formula  symmetry  method  result
trigonal Mn4Sb2O9  P-3c1, #165  r2SCAN+U  density ρ 5.68 g cm⁻³; energy relative to competing phases 3 meV/atom
orthorhombic CaTa4N6  Cmcm, #63  HSE  calculated VBM–CBM gap 0.00 eV